{"compound": "Ca2ZnBi2", "space_group": "Cmc21", "method": "HSE06 with spin–orbit coupling", "undoped thermopower at 300 K with ∇T along a [μV K⁻¹]": -65, "undoped thermopower at 600 K with ∇T along a [μV K⁻¹]": -87, "undoped thermopower at 900 K with ∇T along a [μV K⁻¹]": -97, "Seebeck tensor component S_bb at 300 K without doping [μV K⁻¹]": 22, "Seebeck tensor component S_bb at 600 K without doping [μV K⁻¹]": 54, "Seebeck tensor component S_bb at 900 K without doping [μV K⁻¹]": 74}
{"compound": "RhPO4", "space_group": "Imma", "method": "DFT-HSE06", "calculated min. direct gap [eV]": 3.17, "calculated E_g^SOC [eV]": 3.14}